First-principles data

[HSE06] RaCrAs₂O₈ (C2/m): sizes of the largest moments within atomic spheres (Cr) = 1.70 μB
[HSE06] Ti₂CeSrO₆ (I4̄2m): sizes of the largest moments within atomic spheres (Ce) = 0.94 μB, sizes of the largest moments within atomic spheres (Ti) = 0.53 μB
[HSE06] PdCoBi₂O₆ (P2₁/c): sizes of the largest moments within atomic spheres (Co) = 2.58 μB
[HSE06] HTB-FeF3 (Cmcm): sizes of the largest moments within atomic spheres (Fe) = 4.13 μB, sizes of the largest moments within atomic spheres (F) = 0.16 μB [expt.: FeF3 (pyrochlore, Fd-3m): ordered moment 3.32 μB (for Fe, neutron diffraction)]
[HSE06] Cs2KF4 (I4/mmm): sizes of the largest moments within atomic spheres (F) = 0.34 μB
[HSE06] CuC₂S₂O₆F₆ (P1̄): sizes of the largest moments within atomic spheres (Cu) = 0.81 μB
[HSE06] Cr₂P₃O₁₂ (R3̄c): sizes of the largest moments within atomic spheres (Cr) = 1.63 μB, sizes of the largest moments within atomic spheres (O) = 0.21 μB
[HSE06] U3O8 (Cmmm): sizes of the largest moments within atomic spheres (U) = 0.87 μB
[HSE06] MoBr₂Cl₃ (P1̄): sizes of the largest moments within atomic spheres (Mo) = 0.69 μB
[HSE06] Mo₂WO₈ (C2/m): sizes of the largest moments within atomic spheres (W) = 0.53 μB
[HSE06] Ca5Cr3O12Cl (P63): sizes of the largest moments within atomic spheres (Cr) = 0.77 μB
[HSE06] RuRbCs₂O₄ (C2): sizes of the largest moments within atomic spheres (Ru) = 0.48 μB
[HSE06] V₂FeBa₂O₉ (P2₁/m): sizes of the largest moments within atomic spheres (Fe) = 3.34 μB, sizes of the largest moments within atomic spheres (O) = 0.17 μB
[HSE06] Co(H₂PO₂)Cl·H₂O (Pbca): sizes of the largest moments within atomic spheres (Co) = 2.62 μB
[HSE06] TaIrCuO₆ (P4₂nm): sizes of the largest moments within atomic spheres (Ir) = 0.81 μB, sizes of the largest moments within atomic spheres (Cu) = 0.79 μB, sizes of the largest moments within atomic spheres (O) = 0.22 μB
[HSE06] MgFe2O4 (P4122): sizes of the largest moments within atomic spheres (Fe) = 3.99 μB [expt.: MgFe2O4 (spinel, Fd-3m): ordered moment 2.48 μB (for Fe, Fe3+ on octahedral B site, 14 mol% Mg on A sites, neutron diffraction)]
[HSE06] PaCo₂AcO₆ (R3̄): sizes of the largest moments within atomic spheres (Co) = 2.58 μB
[HSE06] VHf₂LiF₁₁ (C2/m): sizes of the largest moments within atomic spheres (V) = 2.27 μB
[HSE06] V₃SrO₇ (Pmmn): sizes of the largest moments within atomic spheres (V) = 0.71 μB
[HSE06] 3R-TaSe2 (R3m): sizes of the largest moments within atomic spheres (Ta) = 0.44 μB
[HSE06] IrAg₂F₈ (C2/m): sizes of the largest moments within atomic spheres (Ir) = 0.84 μB, sizes of the largest moments within atomic spheres (Ag) = 0.42 μB, sizes of the largest moments within atomic spheres (F) = 0.19 μB
[HSE06] Mo₂Ac₅O₁₂ (C2/m): sizes of the largest moments within atomic spheres (Mo) = 0.81 μB
[HSE06] Ba3Sn2MoO9 (C2/m): sizes of the largest moments within atomic spheres (Mo) = 1.09 μB
[HSE06] NiRhO4 (Cmmm): sizes of the largest moments within atomic spheres (Ni) = 0.86 μB, sizes of the largest moments within atomic spheres (Rh) = 0.72 μB, sizes of the largest moments within atomic spheres (O) = 0.26 μB